Computed values

trigonal Ba₃U₂NpO₉ [P-3m1] / r²SCAN+U / mean Bader charge on barium atoms 1.59 e / mean Bader charge on uranium atoms 2.52 e / mean Bader charge on neptunium atoms 2.45 e / mean Bader charge on oxygen atoms -1.36 e
monoclinic PuCCl [C2/m] / r²SCAN+rVV10 / mean Bader charge on plutonium atoms 1.77 e / mean Bader charge on carbon atoms -1.06 e / mean Bader charge on chlorine atoms -0.71 e
SrRh2Si [Pmmn] / r2SCAN / mean Bader charge on strontium atoms 1.30 e / mean Bader charge on rhodium atoms -0.96 e / mean Bader charge on silicon atoms 0.62 e
hexagonal ZrTa₂ [P6₃/mmc] / r2SCAN / mean Bader charge on zirconium atoms 1.26 e / mean Bader charge on tantalum atoms -0.63 e
Mg2Ru5GaB2 [Pmc21] / r2SCAN / mean Bader charge on magnesium atoms 1.62 e / mean Bader charge on ruthenium atoms -0.59 e / mean Bader charge on gallium atoms 0.24 e / mean Bader charge on boron atoms -0.27 e
cubic Cu₇Si [Fm-3m] / r2SCAN / mean Bader charge on copper atoms -0.01 e / mean Bader charge on silicon atoms 0.05 e
orthorhombic Ti₅Si₂Te₂ [Cmce] / r2SCAN / mean Bader charge on titanium atoms 1.19 e / mean Bader charge on silicon atoms -1.70 e / mean Bader charge on tellurium atoms -1.28 e
ZrTaPt4 [C2/m] / r2SCAN / mean Bader charge on zirconium atoms 1.91 e / mean Bader charge on tantalum atoms 1.81 e / mean Bader charge on platinum atoms -0.93 e
rhombohedral La₂MgZn₁₆ [R3m] / r2SCAN / mean Bader charge on lanthanum atoms 1.37 e / mean Bader charge on magnesium atoms 1.53 e / mean Bader charge on zinc atoms -0.27 e
monoclinic Y₂Pt₂Si [C2/c] / r2SCAN / mean Bader charge on yttrium atoms 1.72 e / mean Bader charge on platinum atoms -1.65 e / mean Bader charge on silicon atoms -0.15 e
orthorhombic magnesium orthovanadate [Cmce] / r2SCAN / mean Bader charge on magnesium atoms 1.77 e / mean Bader charge on vanadium atoms 2.29 e / mean Bader charge on oxygen atoms -1.24 e
tetragonal MgFe₂CoC [P4/mmm] / r2SCAN / mean Bader charge on magnesium atoms 1.57 e / mean Bader charge on iron atoms 0.04 e / mean Bader charge on cobalt atoms -0.13 e / mean Bader charge on carbon atoms -1.51 e
monoclinic Ni₃Zn₂₂ [C2/m] / r2SCAN / mean Bader charge on nickel atoms -0.45 e / mean Bader charge on zinc atoms 0.06 e
monoclinic Ba₆ZnGa₃ [P2₁/m] / r2SCAN / mean Bader charge on barium atoms 0.93 e / mean Bader charge on zinc atoms -1.41 e / mean Bader charge on gallium atoms -1.39 e
tetragonal SrAg₂Al₂ [P4/nmm] / r2SCAN / mean Bader charge on strontium atoms 1.39 e / mean Bader charge on silver atoms -1.55 e / mean Bader charge on aluminum atoms 0.85 e
monoclinic Ce₂PuHf₃N₆ [C2/m] / r2SCAN / mean Bader charge on cerium atoms 1.46 e / mean Bader charge on plutonium atoms 1.39 e / mean Bader charge on hafnium atoms 2.25 e / mean Bader charge on nitrogen atoms -1.85 e
trigonal TlCrPuO₆ [P-31c] / r²SCAN+U / mean Bader charge on thallium atoms 1.73 e / mean Bader charge on chromium atoms 1.91 e / mean Bader charge on plutonium atoms 2.65 e / mean Bader charge on oxygen atoms -1.05 e
rhombohedral Ca₂La₂Zn₃ [R-3m] / r2SCAN / mean Bader charge on calcium atoms 1.19 e / mean Bader charge on lanthanum atoms 1.09 e / mean Bader charge on zinc atoms -1.52 e
monoclinic NaPbVO₅ [C2/c] / r2SCAN / mean Bader charge on sodium atoms 0.91 e / mean Bader charge on lead atoms 2.23 e / mean Bader charge on vanadium atoms 2.27 e / mean Bader charge on oxygen atoms -1.08 e
orthorhombic Rb₂CrBr₂Cl₂ [Cmce] / r²SCAN+U+rVV10 / mean Bader charge on rubidium atoms 0.86 e / mean Bader charge on chromium atoms 1.34 e / mean Bader charge on bromine atoms -0.75 e / mean Bader charge on chlorine atoms -0.78 e
orthorhombic Nb₂RhGa [Pmmm] / r2SCAN / mean Bader charge on niobium atoms 0.77 e / mean Bader charge on rhodium atoms -1.13 e / mean Bader charge on gallium atoms -0.42 e
monoclinic Zr₂Au₄Zn₃ [C2/m] / r2SCAN / mean Bader charge on zirconium atoms 1.75 e / mean Bader charge on gold atoms -1.05 e / mean Bader charge on zinc atoms 0.23 e
monoclinic La₃Ga₅NbO₁₄ [C2] / r2SCAN / mean Bader charge on lanthanum atoms 2.23 e / mean Bader charge on gallium atoms 1.92 e / mean Bader charge on niobium atoms 2.50 e / mean Bader charge on oxygen atoms -1.34 e
cubic Pt₇Bi [Fm-3m] / r2SCAN / mean Bader charge on platinum atoms -0.17 e / mean Bader charge on bismuth atoms 1.16 e